First-principles data

La3Mg2Pd3 (P63/mcm) by r²SCAN -> La 5d contribution to N(EF) in states per eV per La atom 1.19, La 4f contribution to N(EF) in states per eV per La atom 0.11, Pd 4d contribution to N(EF) in states per eV per Pd atom 0.13
LaV2Ge2 (I4/mmm) by r²SCAN -> magnitude of the V quadrupole coupling constant 0.167 MHz, maximum vanadium nuclear quadrupole resonance (NQR) frequency 0.036 MHz, main component Vzz of the EFG tensor at Ge 10.9 ×10²¹ V/m², asymmetry parameter of the electric field gradient at Ge 0.00, magnitude of the Ge quadrupole coupling constant 51.5 MHz, maximum germanium nuclear quadrupole resonance (NQR) frequency 8.59 MHz
Sc8Cu2Al (C2/m) by r²SCAN -> Drude plasma frequency 1.53 eV, RMS Fermi velocity 1.57 ×10⁵ m/s, electrical resistivity times electron MFP 36.4 ×10⁻¹⁶ Ω m², ħω_p,min 1.12 eV, plasma frequency along the direction where it is highest 2.06 eV, best-axis ρλ 23.1 ×10⁻¹⁶ Ω m²
film of LaGa2(10-12) on thorium dioxide (110), coincidence cell 2 by r²SCAN+rVV10 (remark: this method failed a lab check: work of separation) -> work of separation W_sep 1.26 J/m2